Computed values

Task: estimate the r²SCAN, harmonic, at constant volume result for MnNbGe (P-62m, hexagonal).
Answer: harmonic heat capacity CV at 298 K (r2SCAN) 69.3 J/(mol K)

Q: What does r²SCAN, harmonic, at constant volume give for Ti2CSb (P63/mmc, hexagonal)?
A: The harmonic heat capacity CV at 298 K (r2SCAN) is 82.8 J/(mol K).